C18H14N2S4 [#14]
functional: rVV10
volume of the conventional unit cell (Z = 2): 832.7 Å³

LiSbF6 [R-3]
functional: r²SCAN
volume of the conventional unit cell (hexagonal axes): 305.3 Å³
number of atoms in the cell: 24

HfTiAg4Al2 [P-6m2]
functional: r2SCAN+SOC
volume of the conventional unit cell: 141.6 Å³
number of formula units Z: 1

Li6NI3 [I4/m]
functional: r²SCAN
volume of the conventional unit cell: 431.2 Å³
number of formula units Z: 2

MgIn2GeN4 [Pmn21]
functional: r2SCAN+rVV10
volume of the conventional unit cell: 215.8 Å³
number of formula units Z: 2
volume per atom: 13.49 Å³

Hf2TlC [P63/mmc]
functional: r²SCAN
volume of the conventional unit cell (Z = 2): 142.0 Å³

Ag4AuSn [#5]
functional: r2SCAN+SOC
volume of the conventional unit cell (12 atoms): 218.2 Å³

hexagonal close-packed Re
functional: optB86b-vdW
volume of the conventional unit cell: 29.54 Å³
number of atoms in the cell: 2

BaZn [#221]
functional: BLYP
volume of the conventional unit cell (2 atoms): 70.53 Å³

HfCoGa [#189]
functional: GGA-PBEsol
volume of the conventional unit cell (9 atoms): 132.0 Å³

ThAl4C4 [#87]
functional: GGA-PBEsol
volume of the conventional unit cell: 222.8 Å³
number of atoms in the cell: 18
volume per atom: 12.38 Å³

LiC [#71]
functional: PBE+D3
volume of the conventional unit cell: 90.84 Å³
number of formula units Z: 4

C15 LaCo2
functional: MACE-MPA-0 (machine-learned potential)
volume of the conventional unit cell (Z = 8): 393.7 Å³

rhombohedral Bi [R-3m]
functional: GGA-PBEsol
volume of the conventional unit cell (hexagonal axes, 6 atoms): 206.1 Å³

CdO [I4/m]
functional: GGA-PBEsol
volume of the conventional unit cell (16 atoms): 305.4 Å³
volume per atom: 19.09 Å³

GeSb2Te4 [R3m]
functional: r2SCAN+D4
volume of the conventional unit cell (hexagonal axes, Z = 3): 661.7 Å³